| compound | space group | case | functional | remark | result | expt. |
|---|---|---|---|---|---|---|
| indium arsenide (InAs) | - | - | HSE06+D3 | - | formation energy -0.29 eV/atom | formation enthalpy -58.6 kJ/mol, or -0.304 eV/atom (298 K) |
| K4Pa3PuTe8 | #166 | - | r2SCAN+rVV10 | - | sizes of spin moments (with spin-orbit coupling, Pa) 1.34 μB; sizes of spin moments (with spin-orbit coupling, Pu) 5.04 μB; net spin moment (with spin-orbit coupling) 10.62 μB per formula unit | - |
| TaMnRuGe | #216 | - | r2SCAN shifted to the HSE06 gap | - | refractive index at long wavelengths 4.59; electronic permittivity 21.0; refractive index at 589 nm 5.69; onset of direct absorption at 1 per μm 1.71 eV; calculated onset above band gap 1.07 eV; onset of direct absorption at 10 per μm 2.21 eV | - |
| ScTiN2 | R-3m | - | PET-MAD-S 1.6 (machine-learned potential) | - | bulk modulus 232 GPa | - |
| LiAlCr4S8 | #216 | - | r2SCAN + SOC | - | orbital moments (spins along a, Cr) -0.017 μB | - |
| Sr2CaSe3 | Immm | - | r2SCAN+rVV10 | - | mean phonon frequency (Sr) 122 cm-1; mean phonon frequency (Ca) 162 cm-1; mean phonon frequency (Se) 125 cm-1 | - |
| hexagonal Ru(0001)/rhombohedral CaCN2(01-12) | - | - | r2SCAN+rVV10 | - | shortest distance across 2.28 Å; interface dipole 2.18 eV | - |
| CsRbBiF6 | P-31c | - | r2SCAN | - | field gradient Vzz (Cs) 5.43 ×10²¹ V/m²; field gradient's asymmetry (Cs) 0.00; quadrupole coupling size (Cs) 0.451 MHz; highest NQR line (Cs) 0.097 MHz; field gradient Vzz (Rb) 4.22 ×10²¹ V/m²; field gradient's asymmetry (Rb) 0.00 | - |
| C13H19F2NO5 | P-1 | - | r2SCAN+rVV10 | - | electron density of states mass 5.4 m_e; effective density of conduction states at 300 K 3.2e+20 per cm³; distance to the next conduction band 0.08 eV; hole mass 32 m_e; hole density of states mass 13 m_e; effective density of valence states at 300 K 1.2e+21 per cm³ | - |
| gadolinium titanate pyrochlore | - | - | r2SCAN | - | mean Bader charge (Gd) 2.18 e; mean Bader charge (Ti) 2.38 e; mean Bader charge (O) -1.30 e | - |
| Cu12ZnGe3 | #123 | - | r2SCAN | - | volume 12.2 Å³/atom | - |
| SrV2O5 | #59 | absolute temperature 600 K | r2SCAN+U | - | cubic forces at classical thermal displacements percent of harmonic 22; four phonon percent of heat carrying phonons scattering 11; tunnelling percent of conductivity 11 | - |
| BaMnP2O7 | #14 | (010) surface plane, P termination above O | r2SCAN+U | - | calculated gap at face 3.45 eV | - |
| SrMg2Au | #63 | - | r2SCAN | - | bulk modulus 38 GPa | - |
| ordered Mg0.5Zn0.5Te | #26 | - | r2SCAN and r2SCAN+rVV10 | - | static dielectric constant 8.6 | - |
| CsNaTlBi | R3m | Se substituting for Bi, 1 in 8 | HSE06 | - | substitution energy -1.53 eV | - |
| CaPdPt2O6 | #65 | (021) surface plane, 2 O termination above O, from the bulk band edges | r2SCAN | - | surface ionization energy 5.22 eV | - |
| Ca2MgAl2Si3O12 | P1 | - | r2SCAN | - | shear modulus 82.3 GPa; Young's modulus 205 GPa; Poisson ratio 0.24; density 3.37 g/cm³; hydrostatic bulk modulus 131 GPa; universal anisotropy index 0.22 | - |
| alpha-CaAlF5 | C2/c | F vacancy, site 8f at 0.22 0.02 0.61 | r2SCAN with HSE06 band edges | - | unpaired electrons (charge +1) 0.00; unpaired electrons (charge 0) 1; unpaired electrons (charge -1) 0.00 | - |
| GeSi8C | #160 | under biaxial strain of +1% in the (10-10) plane | r2SCAN | - | density of states within about 0.2 eV of the Fermi level 0.040 states/eV per atom; energy relative to the unstrained cell 2.501 meV/atom; mean in-plane stress, positive in tension 2.178 GPa | - |
| Ag9In2Sn | #123 | - | r2SCAN | - | interband ε2 (0.5 eV) 64; interband ε2 (0.75 eV) 34; interband ε2 (1 eV) 35; interband ε2 (1.25 eV) 24; interband ε2 (1.5 eV) 14; interband ε2 (2 eV) 5.2 | - |
| SrAl4S7 | #31 | - | r2SCAN | - | elastic constant (C11) 47.9 GPa; elastic constant (C12) 13.9 GPa; elastic constant (C13) 6.4 GPa; elastic constant (C22) 62.1 GPa; elastic constant (C23) 1.3 GPa; elastic constant (C33) 38.5 GPa | - |
| HgCd2O3 | #166 | La(Hg), chemical potentials set by the host's decomposition products | r2SCAN with HSE06 band edges | further charges may be stable | formation energy with Fermi level in mid gap 2.90 eV | - |
| YAgSnTe3 | #11 | - | r2SCAN+rVV10 | - | field gradient Vzz (Ag) -1.18 ×10²¹ V/m²; field gradient's asymmetry (Ag) 0.50; field gradient Vzz (Y) -1.49 ×10²¹ V/m²; field gradient's asymmetry (Y) 0.78; field gradient Vzz (Sn) -5.40 ×10²¹ V/m²; field gradient's asymmetry (Sn) 0.45 | - |